DFT results

According to r2SCAN, K3PSr2 (P-3m1, No. 164) (remark: the magnetic order is undecided) has a magnetic moment per formula unit of 0.45 μB.

At the r2SCAN+rVV10 level, CoGaNi2 (P4/mmm, No. 123) shows a net magnetic moment of 2.17 μB/formula unit.